With SOGGA, we obtain for AgInTe2 (space group I-42d) a volume of the unit cell of 521.2 Å³ and a number of atoms in the cell of 16.
With r²SCAN+U, we obtain for sodium bismuth nickel oxide (Na<sub>4</sub>BiNiO<sub>6</sub>) (space group C2, monoclinic) a cell volume V of 280.8 Å³ and a number of formula units Z of 2.
With r²SCAN, we obtain for the Y-Ni-In-Ga compound Y<sub>3</sub>NiIn<sub>2</sub>Ga<sub>3</sub> (space group P-62m, hexagonal) a cell volume of 190.6 Å³ and a number of formula units Z of 1.
Calculations on L21 MnAu<sub>2</sub>Al with GGA-PBE yield a cell volume (Z = 4) of 262.3 Å³.
Calculations on gallium aluminum nitride (Ga<sub>3</sub>AlN<sub>4</sub>) (space group Cm, monoclinic) with PET-OMAD-S (machine-learned potential) yield a unit cell volume of 178.5 Å³ and a number of formula units Z of 2.
With LDA, we obtain for yttrium silver silicide (Y<sub>2</sub>AgSi) (space group Fm-3m, cubic) a unit cell volume (Z = 4) of 339.2 Å³.
Calculations on CuHg2GaTeSe2S (space group P1) with GGA-PBEsol yield a unit-cell volume (Z = 1) of 202.6 Å³.
Calculations on Sc<sub>3</sub>Sb<sub>2</sub>S (space group P-3m1, trigonal) with r²SCAN+rVV10 yield a cell volume V of 134.5 Å³, a number of formula units Z of 1 and a volume per atom of 22.42 Å³.
With GGA-PBEsol, we obtain for Sn<sub>2</sub>SiGeS<sub>4</sub>Se<sub>4</sub> (space group C2, monoclinic) a unit cell volume (24 atoms) of 642.7 Å³.
With r²SCAN, we obtain for the Nb-Co compound Nb<sub>2</sub>Co (space group I4/mcm, tetragonal) a volume of the conventional unit cell (12 atoms) of 184.7 Å³.
With vdW-DF-cx, we obtain for GaAlNP (space group P3m1, trigonal) a conventional cell volume of 63.62 Å³, a number of atoms in the cell of 4 and a volume per atom of 15.91 Å³.
With r²SCAN, we obtain for Na2Mg2SbBi (space group P4mm) a volume of the conventional unit cell of 168.3 Å³ and a number of atoms in the cell of 6.
Calculations on the Ti-Rh-Al compound Ti<sub>2</sub>RhAl<sub>3</sub> (space group P3m1, trigonal) with vdW-DF-C09 yield a unit cell volume (Z = 1) of 95.11 Å³ and a volume per atom of 15.85 Å³.
With GGA-PBE, we obtain for manganese cobalt nitride (Mn<sub>2</sub>Co<sub>2</sub>N) (space group Cmmm, orthorhombic) a cell volume V of 104.7 Å³ and a number of formula units Z of 2.
With HSE, we obtain for La7Sc8ThO24 (space group Pm) a volume of the unit cell of 530.4 Å³ and a number of formula units Z of 1.
Calculations on KCu3S2 (space group R-3m) with MACE-MPA-0 (machine-learned potential) yield a cell volume V (hexagonal axes, 18 atoms) of 338.7 Å³.